First-principles data

Q: What does WC give for Cs2SeF2Cl4 (I4/mmm)?
A: The volume of the conventional unit cell is 509.2 Å³ and the number of atoms in the cell is 18.

Task: estimate the r2SCAN result for NaSeO4 (P-1).
Answer: unit cell volume (12 atoms) 169.6 Å³

Q: What does r2SCAN give for Ca8CoNi3 (Pm)?
A: The conventional cell volume (12 atoms) is 355.0 Å³.

Q: What does r2SCAN+D3(BJ) give for LiTaIrAl (F-43m)?
A: The unit cell volume (16 atoms) is 226.9 Å³.

Task: estimate the r2SCAN result for LuNbC2 (R-3m).
Answer: unit cell volume (hexagonal axes, 12 atoms) 150.2 Å³ and volume per atom 12.52 Å³

Q: What does r2SCAN give for HfZrSbAs (P6_3mc)?
A: The unit-cell volume is 176.2 Å³ and the number of formula units Z is 2.

Q: What does PBEsol give for ordered Sn0.5Ge0.5O2 (P-42_1m)?
A: The unit-cell volume (12 atoms) is 129.4 Å³.

Task: estimate the r2SCAN+rVV10 result for KLiAgBr3 (P2_1/m).
Answer: volume of the conventional unit cell (Z = 2) 325.0 Å³ and volume per atom 27.08 Å³

Task: estimate the SevenNet-0 (machine-learned potential) result for In2GaN3 (Cc).
Answer: volume of the conventional unit cell 348.0 Å³ and number of formula units Z 4

Q: What does HSE06+D3(BJ) give for PtBr2ClI (C2/m)?
A: The volume of the unit cell (20 atoms) is 519.2 Å³.

Q: What does r2SCAN give for LuGaO3 (R3c)?
A: The unit-cell volume (hexagonal axes) is 334.7 Å³ and the number of atoms in the cell is 30.

Task: estimate the rev-vdW-DF2 result for GeAs4STe6 (P-3m1).
Answer: unit cell volume (12 atoms) 320.9 Å³